Computed values

Ga₂NP [Pmn2₁] | SOGGA11 | shear modulus (VRH average): 55.99 GPa | polycrystalline Young's modulus (Hill): 145.5 GPa | Poisson's ratio (Voigt–Reuss–Hill average): 0.299 | HV (empirical estimate): 8.455 GPa | aggregate compressional wave velocity VP: 6.268 km s⁻¹ | polycrystalline shear wave velocity: 3.353 km s⁻¹
Pt2NiGa [I4/mmm] | SevenNet-l3i5 (machine-learned potential) | shear modulus (VRH average): 50.88 GPa | polycrystalline Young's modulus (Hill): 140.5 GPa | elastic constant C11: 245.2 GPa | elastic constant C12: 170.0 GPa | elastic constant C13: 174.7 GPa | elastic constant C33: 242.0 GPa